ZrPd<sub>2</sub> [I4/mmm] was studied in DFT-r2SCAN, where its ρ(300 K) equals 16.0 micro-ohm cm.
Within DFT-r2SCAN, V<sub>6</sub>RhSi [Pm-3] (remark: doubtful) is found to have a ρ(300 K) of 118.7 micro-ohm cm.
YScRhNi [F-43m] was studied in DFT-r2SCAN, where its ρ(300 K) equals 8.7 micro-ohm cm.
Within DFT-PBEsol, Fe4Pt [I4/m] is found to have a ρ(300 K) of 4.2 micro-ohm cm.
Zr<sub>3</sub>ZnN [Cmcm] was studied in DFT-r2SCAN, where its ρ(300 K) equals 57.0 micro-ohm cm.